First-principles data

According to r²SCAN, Pt$_{2}$In$_{3}$ (space group P$\bar{3}$m1) has a heat of formation of -0.60 eV per atom.
According to r²SCAN, Pd2Cu3 (space group I4/mmm) has a heat of formation of -0.11 eV per atom.
According to r²SCAN, Ba$_{3}$Pd$_{8}$Au (space group R3m) has a heat of formation of -0.47 eV per atom.
At the WC level, Mg4PdAu3Al2 (space group C2) (remark: doubtful: it includes the strain energy of another functional's geometry) shows a heat of formation of -0.52 eV per atom.
At the GGA-PBEsol level, NiNb$_{2}$O$_{6}$ (space group P4$_{2}$/mnm) shows a heat of formation of -2.25 eV per atom.
According to r²SCAN, Mg$_{3}$In$_{2}$Al (space group Cmmm) has a heat of formation of -0.07 eV per atom.
According to r²SCAN, CaPd14Bi (space group P4/mmm) has a heat of formation of -0.19 eV per atom.
At the r²SCAN level, Ta$_{3}$C$_{2}$ (space group R$\bar{3}$m) shows a heat of formation of -0.71 eV per atom.